Computed values

r2SCAN shifted to the HSE06 gap predicts that K$_{4}$SrNp$_{3}$O$_{12}$ (#229) has a refractive index in the long-wavelength limit of 1.97, an ε$_{∞}$ of 3.88, a 589 nm refractive index of 2.03, an Abbe's number of 23, a lowest photon energy with direct absorption coefficient α$_{dir}$ ≥ 1 μm⁻¹ of 4.29 eV and a computed E$_{onset}$ − E$_{g}$ of 0.67 eV.
DFT-r2SCAN gives MgTiAu$_{2}$ (#47) a magnetization M of 0.2 μ_B/atom.
r2SCAN+rVV10 gives BaLaNbO$_{5}$ (#129) an average volume per atom of 19 Å3/atom.
DFT-r2SCAN predicts that Rb$_{2}$Ni$_{2}$CoS$_{4}$ (#69) has a saturation magnetization of 0.058 T.